DFT results

* Ti2Al4C5 [R-3m]: r2SCAN, at 300 K with vibrations equilibrium volume at 300 K (r2SCAN + phonons) 11.06 A^3/atom